{"compound": "PbSnSi₄CGe₅", "space_group": "No. 146", "method": "DFT (r2SCAN)", "calculated Eg [eV]": 0.00}
{"compound": "CuAlSeS", "space_group": "Pm", "method": "hybrid DFT (HSE06)", "calculated Eg [eV]": 3.82}
{"compound": "CdRbAsO₄", "space_group": "No. 148", "method": "DFT (r2SCAN)", "calculated Eg [eV]": 3.00}
{"compound": "Ca2InBi3", "space_group": "C2/c", "method": "r2SCAN+rVV10", "calculated Eg [eV]": 0.00}
{"compound": "Zn₂Be₃SeTe₄", "space_group": "No. 160", "system": "-2.25% strain along [112̄0], no Poisson relaxation", "method": "DFT (r2SCAN)", "calculated Eg [eV]": 1.60}
{"compound": "C₁₀H₈N₂O₄Zn", "space_group": "No. 2", "method": "hybrid DFT (HSE06)", "calculated Eg [eV]": 3.87}
{"compound": "Zn6S5Te", "space_group": "Cm", "system": "+2% uniaxial strain along [010]", "method": "DD-RSH-CAM", "calculated Eg [eV]": 2.38}
{"compound": "CoNaS₂", "space_group": "No. 164", "method": "hybrid DFT (HSE06)", "calculated Eg [eV]": 2.03}